HSE12 gives V5FeRu2 [Cmmm] a N(E) within ~0.4 eV of E_F of 0.453 states/eV per atom.